DFT (r2SCAN) gives AgRhSnS<sub>4</sub> (space group Imma) an Ag 4d orbital occupancy per atom of 9.8, an occupied Ag 4d band center relative to the valence band maximum of -3.36 eV, a Rh 4d orbital occupancy per atom of 7.8, an occupied Rh 4d band center relative to the valence band maximum of -2.65 eV, a Sn 5s orbital occupancy per atom of 1.3 and an occupied Sn 5s band center relative to the valence band maximum of -7.83 eV.